First-principles data

[r2SCAN+rVV10 shifted to the HSE06 gap] C₄H₂Cl₂N₂ in P2₁/c, No. 14: direct optical absorption onset E_onset at 1 μm⁻¹ = 4.98 eV, computed blueshift of the absorption onset from the bandgap = 0.09 eV, direct optical absorption onset E_onset at 10 μm⁻¹ = 5.14 eV, absorption coefficient at 589 nm from direct transitions = 0.00 per μm, ideal solar conversion efficiency of a 0.5 micron thick PV cell without phonon-assisted absorption = 0.0 %
[r2SCAN] Ba₂Pt₆InSi in C2/m, No. 12: average volume per atom = 23 Å^3/atom
[r2SCAN+rVV10] Sr₈CaP₆ in R3̄, No. 148: mean Sr Bader volume = 21.0 Å³, mean Ca Bader volume = 16.3 Å³, mean P Bader volume = 43.6 Å³
[r2SCAN+rVV10] Cu2RuTe3 in R-3m: ρ_calc = 8.44 g/cm³, decomposition energy ΔEd (compound minus competing phases) = 211 meV per atom, crystal binding energy relative to isolated atoms = 3.77 eV atom⁻¹, density of states at the Fermi level = 0.62 per eV per atom
[r2SCAN] CaCuN in P4/mmm: imaginary dielectric function ε2 (interband only) at 0.5 eV = 6.3, imaginary dielectric function ε2 (interband only) at 0.75 eV = 6.9, imaginary dielectric function ε2 (interband only) at 1 eV = 6.0, imaginary dielectric function ε2 (interband only) at 1.25 eV = 6.1, imaginary dielectric function ε2 (interband only) at 1.5 eV = 6.3, imaginary dielectric function ε2 (interband only) at 2 eV = 4.7
[r2SCAN+rVV10] trigonal PtSe₂(0001) on a tetragonal TiAl(001) substrate, lattice match 3: W_sep = 3.05 J m-2, minimum interfacial distance = 2.44 Å, Φ(PtSe₂) − Φ(TiAl) = 0.222 eV
[r2SCAN] PuAl₃ in Pm3̄m, No. 221: ρ_calc = 7.00 g/cm³; vs experimental value: density 6.862 g/cm³ (cubic, form stable above 1483 K, X-ray density)
[r2SCAN] Zn3Mo2O9 in P21/m: shear modulus G = 27.9 GPa, Young's modulus = 70.9 GPa, Poisson's ratio = 0.27, ρ_calc = 4.32 g/cm³, B = 48.9 GPa, universal anisotropy index A^U = 0.45
[HSE06] CdZrN2 in P3m1, on the lattice of ZnZrN2: computed direct gap Eg,dir = 3.200 eV, directionally averaged hole effective mass (harmonic mean) = 0.464 m0, elastic stiffness coefficient c11 = 454.4 GPa, elastic stiffness coefficient c12 = 197.2 GPa, elastic stiffness coefficient c13 = 210.5 GPa, elastic stiffness coefficient c33 = 461.1 GPa
[optPBE-vdW] ZrHf₂SiC₄ in R3m, No. 160, same cell size and shape as ZrNb₂SiC₄: electronic DOS in a window of about ±0.2 eV centered on the Fermi energy = 0.164 states/eV per atom
[r2SCAN] YTi₂Si₄ in Immm, No. 71: Vzz(Y) = 1.65 ×10²¹ V/m², asymmetry parameter η of the Y EFG tensor = 0.27, Vzz(Ti) = -2.47 ×10²¹ V/m², asymmetry parameter η of the Ti EFG tensor = 0.79, unsigned quadrupole coupling constant (QCC) of Ti = 14.7 MHz, max. NQR freq. (Ti) = 2.95 MHz
[LDA] RhAl₃ in P4/nmm, No. 129: electronic DOS in a window of about ±0.2 eV centered on the Fermi energy = 0.425 states/eV per atom
[Stillinger-Weber (force field)] Cd₃Hg₂Zn₃S₈ in P3m1, No. 156, (0001) in-plane biaxial strain of -1%: frequency of the lowest Γ-point optical mode (negative values denote imaginary frequencies) = 25.99 cm-1
[r2SCAN+U] ScInCrF6 in C2: average net Bader charge per Sc atom = 2.24 e, average net Bader charge per In atom = 0.98 e, average net Bader charge per Cr atom = 1.59 e, average net Bader charge per F atom = -0.80 e
[r2SCAN] Rb₂CoF₆ in Fm3̄m, No. 225: enthalpy of formation = -2.5 eV atom⁻¹
[r2SCAN] ScIn₃/Si(001) stack: areal energy density of the interface = 0.76 J m-2